{"formula": "Tl3U2NpSe6", "sg": "C2/m, no. 12", "case": "neptunium-237 Mössbauer spectra", "xc": "r2SCAN+rVV10", "isomer shift against NpAl2 (Np) [mm/s]": 24}